At the r2SCAN+rVV10 level, tetragonal Eu2VO4 (space group I4/mmm) shows a density of 7.82 g/cm³, an energy above competing phases of -29 meV/atom, a cohesive energy of 6.22 eV/atom and a states at Fermi level of 1.05 per eV per atom.
According to PET-OMat-S (machine-learned potential), zinc-blende ZnSe (at 1 GPa) has a mean lattice thermal conductivity at 300 K of 17.48 W/(m K) and a mean lattice thermal conductivity at 300 K with a single isotope of each element of 18.39 W/(m K). As measured, ZnSe (F-43m) at ambient pressure has a thermal conductivity of 0.19 W/(cm K), or 19 W/(m K) (300 K, lattice part).
According to HSE06 hybrid DFT, trigonal K2Cd2Si2O7 (space group P-31m) has a calculated band gap of 4.40 eV.
According to HSE06 hybrid DFT, cubic perovskite TlMnCl3 (space group Pm-3m) has a calculated least direct gap of 5.08 eV and a calculated band gap with spin-orbit coupling of 4.64 eV.
At the r2SCAN+U level, orthorhombic NaMnCrO4 (space group Pnma) shows a largest atomic moment of 2.77 μB, a magnetisation of 1.03 T and a lead of parallel spins over the best other order of 1 meV per magnetic atom.
At the r2SCAN meta-GGA level, LiRuO2 (space group Fd-3m) (no spin) shows a volume of 9.0 Å³/atom.
At the r2SCAN meta-GGA level, cubic MnIrBe2 (space group Fm-3m) shows a density of 10.30 g/cm³, an energy above competing phases of -22 meV/atom, a cohesive energy of 5.02 eV/atom and a states at Fermi level of 0.21 per eV per atom.
At the r2SCAN+D3(BJ) level, a nanosheet of PbFCl-type CaHBr (3L) shows a cleavage energy of 0.30 J/m2.
According to GGA-PBE, triclinic LaY2ScO6 (space group P-1) has a net magnetic moment of 0.00 μB/atom.
At the VASP (HSE06 on PBE+U geometries) level, the Ca–P defect in a layer of Ga19In17N36 of thickness 8 nm shows a level above the valence edge of 0.8035 eV, a barrier to electron capture of 0.120 eV, a log10 of the SRH lifetime of -8.45 s and an internal quantum efficiency at 1000 A/cm² of 25.6 %.
According to r2SCAN meta-GGA, cubic Cs2TlIrF6 (space group Fm-3m) has a net magnetic moment of 0.00 μB/atom.
According to HSE06 hybrid DFT, monoclinic LiOsO4 (space group P2/c) has a calculated band gap of 0.00 eV.